Computed values

compound & space group & system & method & calculated band gap [eV] & experimental value \\
\hline
Ba$_{2}$TlSbO$_{6}$ & P4/mmm, #123 & - & HSE12s & 0.00 & - \\
ZrO2 & P42/nmc & - & HSE06 & 5.67 & band gap 5.8 eV (tetragonal) \\
Cs2Na2HfS4 & C222 & - & MS2 & 3.54 & - \\
HgGe$_{6}$SiSbAs & Imm2, #44 & - & r²SCAN & 0.00 & - \\
Ba6TeSe3S2 & C2/m & - & HSE06 & 2.54 & - \\
MgCd$_{3}$SeTe$_{3}$(11$\bar{2}$0) slab & P3m1, #156 & 11.3 Å thin film & HISS & 2.60 & - \\
Co$_{2}$CrS$_{4}$ & Imma, #74 & - & r²SCAN & 0.31 & - \\
AgFeSe2 & Ibam & - & HSE06 & 1.76 & AgFeSe2 (phase not stated): band gap 0.23 eV \\
C10H11ClN2OS & P-1 & - & r²SCAN+rVV10 & 3.16 & - \\
Pb$_{2}$Hg$_{3}$SeTe$_{4}$ & Immm, #71 & - & r²SCAN & 0.00 & - \\
PbMgSeTe & R3m, #160 & - & r²SCAN & 0.87 & - \\
LiThBr₅ & C2/c & - & HSE06 & 4.93 & - \\
Sn4GeS10 & R-3m & - & r²SCAN+rVV10 & 0.84 & - \\
ZnGeAsP & I212121 & - & HSEsol & 1.64 & - \\
NiCu & I4$_{1}$/amd, #141 & - & HSE06 & 0.00 & - \\
rock-salt SnSe & Fm-3m & +1.2% uniaxial strain along [110] & r²SCAN & 0.00 & unstrained SnSe (Pnma): band gap 0.9 eV (approximate) \\